Calculated properties

1. (100)-oriented cesium monosilicide surface in C2/c, no. 15, against: water: band alignment in DD-RSH-CAM (as a correction to r²SCAN+rVV10) DD-RSH-CAM driving force for photocatalytic hydrogen evolution at pH 7 3.97 eV, DD-RSH-CAM driving force for water oxidation at pH 7 -2.67 eV, limiting driving force for water splitting at pH 7 (DD-RSH-CAM) -2.67 eV